Simulation summary

InGaS₃ (Cmc2₁, No. 36) was studied in HSE06, where its computed electronic band gap of a single layer equals 3.15 eV.